ZrSe<sub>3</sub> (P2<sub>1</sub>/m, no. 11) | DFT (PBE) | conventional cell volume (Z = 2) 212.4 Å³ | volume per atom 26.55 Å³
BeZn<sub>3</sub>TeS<sub>3</sub> (R3m, no. 160) | LDA+U | conventional cell volume (hexagonal axes) 448.7 Å³ | number of formula units Z 3
Ba<sub>3</sub>Ho<sub>2</sub>P<sub>4</sub>S<sub>16</sub> (Pbcn, no. 60) | PBE0 | conventional cell volume 2540 Å³ | number of formula units Z 4
Mn<sub>4</sub>Zn<sub>3</sub>GaGe<sub>4</sub> (Amm2, no. 38) | PET-OMat-S (machine-learned potential) | conventional cell volume (24 atoms) 360.6 Å³
YLu<sub>2</sub>Sc<sub>3</sub>Pd<sub>6</sub> (Immm, no. 71) | PET-MAD-S 1.6 (machine-learned potential) | conventional cell volume 460.3 Å³ | number of formula units Z 2 | volume per atom 19.18 Å³
BiAsO<sub>4</sub> (I4<sub>1</sub>/amd, no. 141) | MACE-MPA-0 (machine-learned potential) | conventional cell volume (Z = 4) 354.5 Å³
Cs<sub>2</sub>SrTa<sub>2</sub>O<sub>7</sub> (C2/c, no. 15) | r2SCAN meta-GGA | conventional cell volume (Z = 4) 920.2 Å³
Al3Ga2N4As (R3m) | HSE06 hybrid DFT | conventional cell volume (hexagonal axes, 30 atoms) 400.1 Å³
Mg2TiO4 (Imma) | r2SCAN meta-GGA | conventional cell volume (56 atoms) 597.0 Å³ | volume per atom 10.66 Å³
CuAgTi3TeP6O24 (R3) | MACE-MPA-0 (machine-learned potential) | conventional cell volume (hexagonal axes, Z = 3) 1465 Å³
SmHfSi (I4/mmm, no. 139) | SevenNet-l3i5 (machine-learned potential) | conventional cell volume 283.0 Å³ | number of atoms in the cell 12
Cd<sub>5</sub>SSe<sub>4</sub> (Cm, no. 8) | PET-OMat-S (machine-learned potential) | conventional cell volume (20 atoms) 582.5 Å³
PbSnZn<sub>2</sub>Se<sub>4</sub> (R3m, no. 160) | DFT-LDA | conventional cell volume (hexagonal axes) 539.1 Å³ | number of atoms in the cell 24
NbCr<sub>4</sub>Al<sub>3</sub> (P4/mmm, no. 123) | DFT (PBEsol) | conventional cell volume 110.8 Å³ | number of atoms in the cell 8
MgGeN<sub>2</sub> (P3m1, no. 156) | vdW-DF-C09 | conventional cell volume 49.27 Å³ | number of formula units Z 1
Pb<sub>2</sub>Sn<sub>2</sub>MgCdSe<sub>6</sub> (C2, no. 5) | DFT (PBEsol) | conventional cell volume 610.8 Å³ | number of formula units Z 2
TaNbTiN<sub>3</sub> (Amm2, no. 38) | SevenNet-0 (machine-learned potential) | conventional cell volume (Z = 2) 128.7 Å³ | volume per atom 10.72 Å³
Li2CdSiS4 (I-42m) | r2SCAN meta-GGA | conventional cell volume (16 atoms) 329.5 Å³ | volume per atom 20.59 Å³
Mg<sub>2</sub>Pt<sub>3</sub>Si (R-3m, no. 166) | DFT (PBEsol) | conventional cell volume (hexagonal axes) 285.9 Å³ | number of formula units Z 3
SrMg<sub>4</sub>Ag<sub>5</sub> (P4/mmm, no. 123) | r2SCAN meta-GGA | conventional cell volume 201.5 Å³ | number of atoms in the cell 10
NaAlSi (P-6m2) | HSE06 hybrid DFT | conventional cell volume 72.31 Å³ | number of atoms in the cell 3
Ti<sub>2</sub>WC<sub>2</sub>Si (P3m1, no. 156) | HSE03 | conventional cell volume (Z = 2) 141.6 Å³
La4Ti5Si4O22 (C2/m) | r2SCAN meta-GGA | conventional cell volume 847.7 Å³ | number of atoms in the cell 70
Cu2NCl (P3m1) | PET-OMat-S (machine-learned potential) | conventional cell volume 59.40 Å³ | number of formula units Z 1
KLa2VS5 (I4/mcm) | DFT (PBE) | conventional cell volume (Z = 4) 886.7 Å³
Ge7C (P3m1) | GFN1-xTB (tight binding) | conventional cell volume 172.0 Å³ | number of formula units Z 1
Ba<sub>5</sub>Al<sub>6</sub>O<sub>14</sub> (Cmc2<sub>1</sub>, no. 36) | HSE06 hybrid DFT | conventional cell volume 1532 Å³ | number of formula units Z 4 | volume per atom 15.32 Å³
Sc<sub>2</sub>TaNbO<sub>8</sub> (P-1, no. 2) | DFT (PBEsol) | conventional cell volume 141.4 Å³ | number of formula units Z 1 | volume per atom 11.78 Å³
BaIr<sub>2</sub>B<sub>2</sub> (I4/mmm, no. 139) | vdW-DF-cx | conventional cell volume (10 atoms) 173.3 Å³
Sn<sub>2</sub>S<sub>3</sub>Se (P3m1, no. 156) | PBE+D3(BJ) | conventional cell volume 140.2 Å³ | number of formula units Z 1
H<sub>4</sub>SnNI<sub>3</sub> (R3, no. 146) | DFT (PBEsol) | conventional cell volume (hexagonal axes) 693.1 Å³ | number of formula units Z 3
Ca<sub>2</sub>Pt<sub>2</sub>Zn (Immm, no. 71) | HSE06 hybrid DFT | conventional cell volume 211.9 Å³ | number of atoms in the cell 10 | volume per atom 21.19 Å³